Simulation summary

When positive charge carriers (holes) in Y2MgF8 (C2/m) is calculated with r²SCAN+SOC (remark: The holes are so heavy that they may hop rather than move in bands, which the calculation assumes), the Seebeck coefficient at 300 K and a carrier concentration of 1e+18 cm⁻³ is 811 uV/K, the Seebeck coefficient at 300 K and a carrier concentration of 1e+19 cm⁻³ is 612 uV/K, the Seebeck coefficient at 300 K and a carrier concentration of 1e+20 cm⁻³ is 414 uV/K and the Seebeck coefficient at 300 K and a carrier concentration of 1e+21 cm⁻³ is 212 uV/K.
When electron carriers in C12H2AgBr2N4 (P-1) is calculated with HSE06+SOC, the Seebeck coefficient at 300 K and a carrier concentration of 1e+18 cm⁻³ is -621 uV/K, the Seebeck coefficient at 300 K and a carrier concentration of 1e+19 cm⁻³ is -423 uV/K, the Seebeck coefficient at 300 K and a carrier concentration of 1e+20 cm⁻³ is -229 uV/K and the Seebeck coefficient at 300 K and a carrier concentration of 1e+21 cm⁻³ is -47 uV/K.
When electron carriers in Zr3Pd4Bi2Sb2 (I-42m) is calculated with r²SCAN+SOC (remark: The undoped crystal's own electrons and holes change the coefficient by 10 μV/K or more up to 10¹⁸ per cm³ at 600 K and up to 10¹⁹ at 900 K, and the second set's often at heavier doping and lower temperature too. Those values hang on the gap, and on giving electrons and holes the same relaxation time. HSE06 gives these bands a gap of 0.58 eV), the Seebeck coefficient at 300 K and a carrier concentration of 1e+18 cm⁻³ is -372 uV/K, the Seebeck coefficient at 300 K and a carrier concentration of 1e+19 cm⁻³ is -186 uV/K, the Seebeck coefficient at 300 K and a carrier concentration of 1e+20 cm⁻³ is -88 uV/K and the Seebeck coefficient at 300 K and a carrier concentration of 1e+21 cm⁻³ is -59 uV/K.
We ran HSE06+SOC on holes in BiSiTe3 (R-3) and found that its Seebeck coefficient at 300 K and a carrier concentration of 1e+18 cm⁻³ is 336 uV/K, its Seebeck coefficient at 300 K and a carrier concentration of 1e+19 cm⁻³ is 174 uV/K, its Seebeck coefficient at 300 K and a carrier concentration of 1e+20 cm⁻³ is 94 uV/K and its Seebeck coefficient at 300 K and a carrier concentration of 1e+21 cm⁻³ is 29 uV/K.